First-principles data

Calculations on Li2IrAl (F-43m) with DFT-PBE yield a net magnetic moment of 0.00 μB/formula unit. Calculations on Ni6AlSi2 (P-62m) with DFT-PBE yield a net magnetic moment of 0.00 μB/formula unit. Calculations on TaWReC2N (Amm2) with DFT-r2SCAN yield a net magnetic moment of 0.00 μB/formula unit. Calculations on Na2TiF6 (P-31m) with DFT-r2SCAN yield a net magnetic moment of 0.00 μB/formula unit. With DFT-PBE, we obtain for LaLu2O4I (Cmcm) a net magnetic moment of 0.00 μB/formula unit. With DFT-HSE06, we obtain for ZnNiO2 (I41/amd) a net magnetic moment of 0.00 μB/formula unit. Calculations on IrAu (Pm-3m) with rSCAN (remark: another spin order may be lower) yield a net magnetic moment of 0.91 μB/formula unit. Calculations on Sr4CoFeO8 (Cmmm) with r²SCAN+U yield a net magnetic moment of 7.0 μB/formula unit.